Calculated properties

Formula  Space group  Theory  Result
Pd2PtAl  I4/mcm  r²SCAN  Pd–Al nearest-neighbor distance 2.52 Å; Pt–Al nearest-neighbor distance 2.69 Å
dicopper trioxide (Cu2O3)  R-3c  r²SCAN  Cu–O nearest-neighbor distance 1.94 Å
arsenic(III) selenide (As2Se3)  P-31c  r2SCAN+rVV10  As–Se nearest-neighbor distance 2.61 Å
Ni3La3Si7  Amm2  r²SCAN  Ni–Si nearest-neighbor distance 2.28 Å; La–Si nearest-neighbor distance 3.11 Å